Computed values

hexagonal SrCaCu4Ge2 in P-6m2, no. 187 / r²SCAN / distance to the convex hull 76 meV/atom / cohesive energy per atom 3.70 eV atom⁻¹ / N(E_F) 0.30 per eV per atom / bare Sommerfeld coefficient 5.60 mJ/(mol K²) / calculated density 5.65 g/cm^3
monoclinic Ti4NbTe8 in C2/m, no. 12 / r2SCAN+rVV10 / distance to the convex hull 28 meV/atom / cohesive energy per atom 4.35 eV atom⁻¹ / N(E_F) 0.38 per eV per atom / bare Sommerfeld coefficient 11.6 mJ/(mol K²) / calculated density 6.39 g/cm^3 / formation energy per atom including spin-orbit coupling -0.774 eV atom⁻¹
hexagonal DyRhBi in P-62m, no. 189 / r²SCAN (remark: 4f levels left out) / distance to the convex hull 0.0 meV/atom / N(E_F) 0.50 per eV per atom / bare Sommerfeld coefficient 3.51 mJ/(mol K²) / calculated density 11.91 g/cm^3 / formation energy per atom including spin-orbit coupling -0.809 eV atom⁻¹
Zr2Pd3Cu2 in C2/m / r²SCAN / distance to the convex hull 54 meV/atom / cohesive energy per atom 5.04 eV atom⁻¹ / N(E_F) 0.42 per eV per atom / bare Sommerfeld coefficient 6.86 mJ/(mol K²) / calculated density 9.46 g/cm^3
orthorhombic V2Fe3Rh3 in Pmmm, no. 47 / r²SCAN / distance to the convex hull 42 meV/atom / cohesive energy per atom 5.22 eV atom⁻¹ / N(E_F) 0.75 per eV per atom / bare Sommerfeld coefficient 14.08 mJ/(mol K²) / calculated density 9.16 g/cm^3
Y2FeB6 in Pbam / r²SCAN / distance to the convex hull 8 meV/atom / cohesive energy per atom 6.16 eV atom⁻¹ / N(E_F) 0.11 per eV per atom / bare Sommerfeld coefficient 2.43 mJ/(mol K²) / calculated density 5.35 g/cm^3
tetragonal SrMg2AuZn in I4mm, no. 107 / r²SCAN / distance to the convex hull 25 meV/atom / cohesive energy per atom 2.45 eV atom⁻¹ / N(E_F) 0.56 per eV per atom / bare Sommerfeld coefficient 6.55 mJ/(mol K²) / calculated density 5.57 g/cm^3 / formation energy per atom including spin-orbit coupling -0.438 eV atom⁻¹
cubic Nb6RuIn in Pm-3, no. 200 / r²SCAN / distance to the convex hull 14 meV/atom / cohesive energy per atom 6.06 eV atom⁻¹ / N(E_F) 0.72 per eV per atom / bare Sommerfeld coefficient 13.60 mJ/(mol K²) / calculated density 9.04 g/cm^3
tetragonal CaMg9Au2 in I4_1/amd, no. 141 / r²SCAN / distance to the convex hull 40 meV/atom / cohesive energy per atom 2.31 eV atom⁻¹ / N(E_F) 0.45 per eV per atom / bare Sommerfeld coefficient 12.6 mJ/(mol K²) / calculated density 4.05 g/cm^3 / formation energy per atom including spin-orbit coupling -0.292 eV atom⁻¹
hexagonal SrCaPt2 in P-6m2, no. 187 / r²SCAN / distance to the convex hull 24 meV/atom / cohesive energy per atom 4.73 eV atom⁻¹ / N(E_F) 0.31 per eV per atom / bare Sommerfeld coefficient 2.92 mJ/(mol K²) / calculated density 8.32 g/cm^3 / formation energy per atom including spin-orbit coupling -0.861 eV atom⁻¹
rhombohedral AgInSe2 in R3m, no. 160 / r2SCAN+rVV10 / distance to the convex hull 84 meV/atom / cohesive energy per atom 3.22 eV atom⁻¹ / N(E_F) 0.18 per eV per atom / bare Sommerfeld coefficient 1.72 mJ/(mol K²) / calculated density 5.69 g/cm^3; vs experiment: AgInSe2 (I-42d): cohesive energy = 3.122 eV per atom (heat of atomization); AgInSe2 (chalcopyrite, I-42d): density = 5.81 g/cm³ (X-ray)
tetragonal Sc2Ge in P4/nmm, no. 129 / r²SCAN / distance to the convex hull 57 meV/atom / cohesive energy per atom 4.74 eV atom⁻¹ / N(E_F) 0.55 per eV per atom / bare Sommerfeld coefficient 3.87 mJ/(mol K²) / calculated density 4.36 g/cm^3
tetragonal Mg8Co in I4/mmm, no. 139 / r²SCAN / distance to the convex hull 89 meV/atom / cohesive energy per atom 1.96 eV atom⁻¹ / N(E_F) 0.35 per eV per atom / bare Sommerfeld coefficient 7.56 mJ/(mol K²) / calculated density 2.28 g/cm^3
hexagonal Sc3NiPd2Al3 in P-62m, no. 189 / r²SCAN / distance to the convex hull 0.0 meV/atom / cohesive energy per atom 4.78 eV atom⁻¹ / N(E_F) 0.69 per eV per atom / bare Sommerfeld coefficient 14.67 mJ/(mol K²) / calculated density 5.32 g/cm^3
tetragonal Ti2NbIn in P4/mmm, no. 123 / r²SCAN / distance to the convex hull 0.0 meV/atom / cohesive energy per atom 4.75 eV atom⁻¹ / N(E_F) 0.87 per eV per atom / bare Sommerfeld coefficient 8.16 mJ/(mol K²) / calculated density 6.87 g/cm^3
Ca4Pu3RuN8 in R-3m / r²SCAN / distance to the convex hull 36 meV/atom / cohesive energy per atom 5.10 eV atom⁻¹ / N(E_F) 0.24 per eV per atom / bare Sommerfeld coefficient 9.0 mJ/(mol K²) / calculated density 8.25 g/cm^3 / formation energy per atom including spin-orbit coupling -1.238 eV atom⁻¹
hexagonal Rb3NaIr2O9 in P6_3/mmc, no. 194 / r²SCAN / distance to the convex hull 0.0 meV/atom / cohesive energy per atom 4.10 eV atom⁻¹ / N(E_F) 0.56 per eV per atom / bare Sommerfeld coefficient 19.7 mJ/(mol K²) / calculated density 5.74 g/cm^3 / formation energy per atom including spin-orbit coupling -1.239 eV atom⁻¹
orthorhombic La4Rh3Zn in Pmm2, no. 25 / r²SCAN / distance to the convex hull 37 meV/atom / cohesive energy per atom 4.86 eV atom⁻¹ / N(E_F) 0.68 per eV per atom / bare Sommerfeld coefficient 12.80 mJ/(mol K²) / calculated density 7.86 g/cm^3
Ti5AuIn4 in P4/mmm / r²SCAN / distance to the convex hull 18 meV/atom / cohesive energy per atom 3.94 eV atom⁻¹ / N(E_F) 0.58 per eV per atom / bare Sommerfeld coefficient 13.6 mJ/(mol K²) / calculated density 7.99 g/cm^3 / formation energy per atom including spin-orbit coupling -0.312 eV atom⁻¹
Li3U3VSe8 in R-3m / r²SCAN / distance to the convex hull 13 meV/atom / cohesive energy per atom 4.56 eV atom⁻¹ / N(E_F) 0.25 per eV per atom / bare Sommerfeld coefficient 8.8 mJ/(mol K²) / calculated density 6.42 g/cm^3 / formation energy per atom including spin-orbit coupling -1.484 eV atom⁻¹
Mn3Ni2RhP3 in Amm2 / r²SCAN / distance to the convex hull 14 meV/atom / cohesive energy per atom 4.51 eV atom⁻¹ / N(E_F) 0.34 per eV per atom / bare Sommerfeld coefficient 7.20 mJ/(mol K²) / calculated density 7.09 g/cm^3
orthorhombic Y2Al in Pnma, no. 62 / r²SCAN / distance to the convex hull 0.0 meV/atom / cohesive energy per atom 4.28 eV atom⁻¹ / N(E_F) 0.78 per eV per atom / bare Sommerfeld coefficient 5.55 mJ/(mol K²) / calculated density 4.24 g/cm^3; vs experiment: density = 4.344 g/cm³ (X-ray density)
monoclinic CrTiO4 in P2_1/c, no. 14 / r2SCAN+U / distance to the convex hull 50 meV/atom / N(E_F) 0.06 per eV per atom / bare Sommerfeld coefficient 0.84 mJ/(mol K²) / calculated density 4.55 g/cm^3
Hf6P2N in C2/m / r²SCAN / distance to the convex hull 19 meV/atom / cohesive energy per atom 6.70 eV atom⁻¹ / N(E_F) 0.43 per eV per atom / bare Sommerfeld coefficient 9.09 mJ/(mol K²) / calculated density 12.45 g/cm^3 / formation energy per atom including spin-orbit coupling -1.181 eV atom⁻¹